the scandium hafnium indium carbide Sc2HfInC (space group P4/mmm) was studied in HSE06, where its cell volume (5 atoms) equals 92.18 Å³.
Within PBEsol, CoAl (space group P-6m2) is found to have a cell volume V (Z = 1) of 23.78 Å³.
Within r²SCAN, the barium magnesium nitride Ba9Mg4N (space group I4/m) is found to have a unit cell volume of 1276 Å³ and a number of formula units Z of 2.
Within r²SCAN, the gold germanide Au4Ge3 (space group I41/amd) is found to have a unit cell volume of 568.7 Å³ and a number of formula units Z of 4.
the yttrium scandium arsenide YScAs2 (space group P4/mmm) was studied in MACE-MPA-0 (machine-learned potential), where its conventional cell volume (4 atoms) equals 91.90 Å³.
ZnBeSnSiN4 (space group Pc) was studied in r²SCAN, where its volume of the conventional unit cell equals 169.9 Å³ and its number of atoms in the cell equals 16.
the silver fluoride Ag3F8 (space group P-1) was studied in r²SCAN, where its unit cell volume equals 168.5 Å³ and its number of atoms in the cell equals 11.
Within PET-MAD-S 1.6 (machine-learned potential), KLiHI (space group P4mm) is found to have a volume of the conventional unit cell (4 atoms) of 110.3 Å³.